crystal, symmetry, functional, result
cubic BeF2 (beryllium fluoride), "I4132, no. 214", PBE, unit cell volume 866.5 Å³; number of formula units Z 12
triclinic Bi4PtRh3SrK, "P-1, no. 2", r2SCAN+rVV10, unit cell volume 483.0 Å³; number of formula units Z 2
monoclinic NbTaHfC2, "C2, no. 5", optB88-vdW, unit cell volume (10 atoms) 139.0 Å³
SnPtTe4, C2/m, PBE+D3(BJ), unit cell volume 327.2 Å³; number of formula units Z 2; volume per atom 27.27 Å³
trigonal Zr2HfO6, "P-3m1, no. 164", rSCAN, unit cell volume 97.52 Å³; number of formula units Z 1; volume per atom 10.84 Å³
monoclinic Ag (elemental silver), "C2/m, no. 12", PBEsol, unit cell volume 1305 Å³; number of atoms in the cell 72
orthorhombic NbCu2O3, "Pca21, no. 29", r2SCAN, unit cell volume 835.2 Å³; number of atoms in the cell 72; volume per atom 11.60 Å³
cubic SrB6 (strontium hexaboride), "Pm-3m, no. 221", r2SCAN, unit cell volume 73.50 Å³; number of atoms in the cell 7